First-principles data

In2O3 (space group Pbcn) / HSE06 / total magnetization 0.00 μB per formula unit
NaAlTe2 (space group I-42d) / r2SCAN+rVV10 / total magnetization 0.00 μB per formula unit
TaNb4Fe (space group C2/m) / HSE06 (remark: another spin order may be lower) / total magnetization 0.63 μB per formula unit
Sr9Cu2Zn4O14 (space group C2/m) / HSE06 / total magnetization 0.00 μB per formula unit
Sr2Ru3RhSi4 (space group P-4m2) / r2SCAN / total magnetization 0.00 μB per formula unit
CdTeO3 (space group Pnma) / r2SCAN+rVV10 / total magnetization 0.00 μB per formula unit
LiMnMoO4F (space group Cc) / r2SCAN+U / total magnetization 0.00 μB per formula unit
RbKNb2O6 (space group P4mm) / r2SCAN / total magnetization 0.00 μB per formula unit
MnFe2B4 (space group Immm) / r2SCAN / total magnetization 0.00 μB per formula unit
triclinic CuWO4 / LDA (remark: not the ground state) / total magnetization 0.00 μB per formula unit
zircon-type YbVO4 / revPBE / total magnetization 1.00 μB per formula unit
TlTcO3 (space group Pm-3m) / r2SCAN / total magnetization 0.00 μB per formula unit
Sr2NbMoO6 (space group P4/mcc) / r2SCAN / total magnetization 0.00 μB per formula unit
RaSr2Cl6 (space group Immm) / r2SCAN0 / total magnetization 0.00 μB per formula unit
TaZnB4 (space group P6/mmm) / PBE / total magnetization 0.00 μB per formula unit
CsTiF4 (space group P4/nmm) / r2SCAN+U / total magnetization 0.00 μB per formula unit